DFT results

1. K2RbCsCl4 in P2/m: GGA-PBEsol lowest ω_opt(Γ) (< 0 if imaginary) 41.25 cm⁻¹, average high-frequency dielectric constant 2.432, n_avg (long-wavelength limit, mean over directions) 1.559
2. AlBr3 in C2/m: r2SCAN+rVV10 enthalpy of formation -1.25 eV atom⁻¹; vs experimental value: AlBr3 (monoclinic, P21/c): formation enthalpy -1.325 eV/atom (298 K)
3. Sc3In/GaN (10-10) Schottky contact: r²SCAN interface energy per unit area -3.26 J/m²
4. 4H-SiC in P63mc, C on Si's site next to Ge on Si's site: HSE pairing energy for Fermi level at the valence band maximum (positive means attraction) 0.09 eV, pairing energy for Fermi level in the middle of the gap (positive means attraction) 0.09 eV, pairing energy for Fermi level at the conduction band minimum (positive means attraction) 0.09 eV, pairing energy for neutral defects (positive means attraction) 0.09 eV
5. CuMn3Ca2Ge4 in P-4m2: r²SCAN magnetic moment per atom 0.40 μ_B/atom
6. Pu3FeRb2O12 in C2/m: r²SCAN E above hull 79 meV per atom, atomisation energy per atom 5.14 eV atom⁻¹, crystallographic density D_x 6.24 g/cm^3, energy of formation including the spin-orbit interaction -2.449 eV atom⁻¹
7. UBa2Cs3S6 in C2/m: r2SCAN+rVV10 local magnetic moment on U 1.21 μ_B
8. alpha-trigermanium tetranitride, T = 300 K: r²SCAN cubic anharmonic force as a percentage of the harmonic force at classical thermal displacements 13, four-phonon percentage of the total scattering rate of heat-carrying phonons 3, tunnelling contribution as a percentage of thermal conductivity 1
9. Ti2AsSe2 in R-3m: r2SCAN+rVV10 energy cost of exfoliation per unit area (ΔE_exf) 24.1 meV/Å^2, exfoliation energy 53 meV per atom, single-layer electronic density of states at the Fermi energy 0.49 per eV per atom, monolayer work function 5.32 eV, layer thickness z_max − z_min from atomic coordinates 6.05 Å
10. double perovskite OsSm2LiO6: r²SCAN (remark: 4f moments left out) magnetic moment per atom 0.00 μ_B/atom
11. 2H-gallium monophosphide, +1.5% biaxial strain parallel to (10-10), zero out-of-plane strain: GFN1-xTB (tight binding) strain energy 5.097 meV per atom, average in-plane stress (tensile positive) 2.333 GPa
12. Ni2Ti2GeSb in I-42d, T = 600 K: r²SCAN (remark: metallic, and in good metals electrons carry most of the heat; the lattice part leaves out scattering by electrons, so may be too high) a-axis lattice thermal conductivity of a single 100 nm grain 3.6 W/(m·K), lattice thermal conductivity along the b axis within a single 100 nm grain 3.6 W/(m·K), single-grain lattice thermal conductivity κ_l (c axis, 100 nm grain) 3.4 W/(m·K)
13. Th3GeO4 in P4/mmm: GGA-PBEsol magnetic moment per atom 0.00 μ_B/atom
14. Mn4NiCo3 in Im-3m: PET-OMat-S (machine-learned potential) K_0 163 GPa
15. As2S3O12 in P21/c: r2SCAN+rVV10 n(As 4s) per atom summed over filled states 1.6, DOS-weighted average of E − E_VBM over occupied As 4s states -6.95 eV, n(As 4p) per atom summed over filled states 1.6, DOS-weighted average of E − E_VBM over occupied As 4p states -4.36 eV, n(S 3p) per atom summed over filled states 1.3, DOS-weighted average of E − E_VBM over occupied S 3p states -6.04 eV
16. monoclinic hafnium(IV) oxide, strontium on the hafnium site complexed with zirconium on the hafnium site: HSE (remark: the host may rearrange around Sr_Hf–Zr_Hf(+1)) charge-state transition level (0/+1) referenced to the VBM 0.72 eV, charge-state transition level (0/+1) under the CBM 4.97 eV